Simulation summary

hexagonal CaPbCdCl<sub>6</sub> [P-6]
functional: r²SCAN+rVV10
cell volume V: 201.0 Å³
number of atoms in the cell: 9
volume per atom: 22.33 Å³

hexagonal Ru<sub>4</sub>B<sub>5</sub>P [P-6m2]
functional: r²SCAN
cell volume V (Z = 1): 99.90 Å³

monoclinic CsRhNpS<sub>3</sub> [P2<sub>1</sub>/m]
functional: r²SCAN+rVV10
cell volume V: 331.8 Å³
number of formula units Z: 2

tetragonal MoCu<sub>2</sub> [I4/mmm]
functional: r²SCAN
cell volume V: 77.11 Å³
number of atoms in the cell: 6

BaH2 [Pnma]
functional: PBE0
cell volume V (12 atoms): 221.3 Å³

rhombohedral cadmium sulphide [R3m]
functional: r²SCAN+D3(BJ)-ATM
cell volume V (hexagonal axes): 602.3 Å³
number of formula units Z: 12

trigonal Co<sub>2</sub>TcO<sub>4</sub>(OH)<sub>3</sub> [P-3]
functional: r²SCAN+U+rVV10
cell volume V: 311.7 Å³
number of formula units Z: 2
volume per atom: 11.99 Å³

tetragonal Cu<sub>4</sub>CdZnSi<sub>2</sub>S<sub>8</sub> [P-42m]
functional: r²SCAN
cell volume V: 296.0 Å³
number of formula units Z: 1
volume per atom: 18.50 Å³

KNaPdAs2 [Cmcm]
functional: HSE
cell volume V: 498.9 Å³
number of formula units Z: 4

Cd3SiS [P3m1]
functional: GGA-PBEsol
cell volume V (5 atoms): 103.3 Å³

tetragonal Cr<sub>2</sub>NiIr [P4/mmm]
functional: r²SCAN
cell volume V (4 atoms): 50.28 Å³

CuMnBr4 [P2/m]
functional: r²SCAN+U+rVV10
cell volume V: 152.3 Å³
number of atoms in the cell: 6

orthorhombic Sr₂OIBr [Ima2]
functional: r²SCAN
cell volume V: 604.9 Å³
number of formula units Z: 4

Pd2Si [P-62m]
functional: WC
cell volume V: 126.1 Å³
number of formula units Z: 3

trigonal BaZrP<sub>2</sub>O<sub>8</sub> [P-3m1]
functional: HSE
cell volume V: 183.1 Å³
number of formula units Z: 1
volume per atom: 15.26 Å³

tetragonal SrMg<sub>2</sub>Pb<sub>2</sub> [I4/mmm]
functional: HISS
cell volume V: 307.1 Å³
number of formula units Z: 2
volume per atom: 30.71 Å³

tetragonal Mo<sub>3</sub>Ge [P4/mmm]
functional: HISS
cell volume V (4 atoms): 59.63 Å³
volume per atom: 14.91 Å³

cubic HfNF [F-43m]
functional: GGA-PBE
cell volume V (Z = 4): 139.6 Å³
volume per atom: 11.63 Å³

spinel zinc gallate [Fd-3m]
functional: r²SCAN+rVV10
cell volume V: 573.4 Å³
number of formula units Z: 8

hexagonal Cu<sub>2</sub>Zn<sub>4</sub>AlSi [P-6m2]
functional: GGA-PBEsol
cell volume V: 112.9 Å³
number of formula units Z: 1

monoclinic Li<sub>2</sub>SnGeTe<sub>4</sub> [Cm]
functional: r²SCAN
remark: doubtful: it relaxed to a cell whose proportions differ from the given one's by over 8%
cell volume V: 510.3 Å³
number of atoms in the cell: 16

Y7In2Se3 [C2/m]
functional: PET-OMAD-S (machine-learned potential)
cell volume V (24 atoms): 631.0 Å³

hcp cobalt
functional: EAM (force field)
cell volume V: 22.28 Å³
number of atoms in the cell: 2
volume per atom: 11.14 Å³

Cu2BeSnTe4 [I-4]
functional: r²SCAN
cell volume V (16 atoms): 433.0 Å³